Calculated properties

DFT (r2SCAN) run on ordered MgIn0.8Ga0.2 (space group P4/mmm) finished: imaginary part of the dielectric constant due to interband transitions at 0.5 eV = 19, imaginary part of the dielectric constant due to interband transitions at 0.75 eV = 17, imaginary part of the dielectric constant due to interband transitions at 1 eV = 14, imaginary part of the dielectric constant due to interband transitions at 1.25 eV = 34, imaginary part of the dielectric constant due to interband transitions at 1.5 eV = 13, imaginary part of the dielectric constant due to interband transitions at 2 eV = 32
DFT (r2SCAN) run on SnTi2 (space group P63/mmc) finished: imaginary part of the dielectric constant due to interband transitions at 0.5 eV = 80, imaginary part of the dielectric constant due to interband transitions at 0.75 eV = 46, imaginary part of the dielectric constant due to interband transitions at 1 eV = 36, imaginary part of the dielectric constant due to interband transitions at 1.25 eV = 33, imaginary part of the dielectric constant due to interband transitions at 1.5 eV = 24, imaginary part of the dielectric constant due to interband transitions at 2 eV = 22
DFT (r2SCAN) run on P3YZr2 (space group Immm) finished: imaginary part of the dielectric constant due to interband transitions at 0.5 eV = 29, imaginary part of the dielectric constant due to interband transitions at 0.75 eV = 27, imaginary part of the dielectric constant due to interband transitions at 1 eV = 11, imaginary part of the dielectric constant due to interband transitions at 1.25 eV = 7.2, imaginary part of the dielectric constant due to interband transitions at 1.5 eV = 6.3, imaginary part of the dielectric constant due to interband transitions at 2 eV = 6.8
DFT (r2SCAN) run on Pd4Sc3Zn (space group R-3m) finished: imaginary part of the dielectric constant due to interband transitions at 0.5 eV = 90, imaginary part of the dielectric constant due to interband transitions at 0.75 eV = 33, imaginary part of the dielectric constant due to interband transitions at 1 eV = 17, imaginary part of the dielectric constant due to interband transitions at 1.25 eV = 9.6, imaginary part of the dielectric constant due to interband transitions at 1.5 eV = 6.8, imaginary part of the dielectric constant due to interband transitions at 2 eV = 5.6